Q: What does r²SCAN+rVV10 give for CrZrTe4 [P2/m]?
A: The Cr spin moment magnitude (with SOC) is 3.05 μB and the net spin magnetic moment including spin–orbit interaction is 2.75 μB per formula unit.

Task: estimate the r²SCAN+rVV10 result for Os2FeO8 [P-3].
Answer: Fe spin moment magnitude (with SOC) 3.48 μB, Os spin moment magnitude (with SOC) 0.33 μB and net spin magnetic moment including spin–orbit interaction 2.04 μB per formula unit

Task: estimate the DFT-r2SCAN result for PtSrGeO6 [P-31c].
Answer: Pt spin moment magnitude (with SOC) 0.47 μB and O spin moment magnitude (with SOC) 0.18 μB

Q: What does DFT-r2SCAN give for CoInTaS3 [P21/m]?
A: The Co spin moment magnitude (with SOC) is 1.41 μB, the Ta spin moment magnitude (with SOC) is 0.15 μB and the net spin magnetic moment including spin–orbit interaction is 1.23 μB per formula unit.

Q: What does r²SCAN+U+rVV10 give for CoFr3Br5 [I4/mcm]?
A: The Co spin moment magnitude (with SOC) is 2.59 μB and the net spin magnetic moment including spin–orbit interaction is 3.00 μB per formula unit.

Q: What does r²SCAN+rVV10 give for Bi3Ba7N2 [Cmmm]?
A: The N spin moment magnitude (with SOC) is 0.29 μB.

Q: What does DFT-r2SCAN give for Zn2TiHf [P4/mmm]?
A: The Hf spin moment magnitude (with SOC) is 0.28 μB and the Ti spin moment magnitude (with SOC) is 0.92 μB.

Task: estimate the DFT-r2SCAN result for RuTa2 [I4/mmm].
Answer: Ru spin moment magnitude (with SOC) 0.23 μB and net spin magnetic moment including spin–orbit interaction 0.21 μB per formula unit

Q: What does DFT-r2SCAN give for IrRhTaTi [I-4m2]?
A: The Ti spin moment magnitude (with SOC) is 0.28 μB.

Q: What does r²SCAN+U give for Cu2PbCaF8 [I-4]?
A: The Cu spin moment magnitude (with SOC) is 0.79 μB.

Q: What does DFT-r2SCAN give for Tc6Ac4O19 [I23]?
A: The Tc spin moment magnitude (with SOC) is 0.98 μB.

Q: What does DFT-r2SCAN give for Ti6WFe5 [Immm]?
A: The Ti spin moment magnitude (with SOC) is 0.72 μB, the W spin moment magnitude (with SOC) is 0.41 μB and the net spin magnetic moment including spin–orbit interaction is 3.35 μB per formula unit.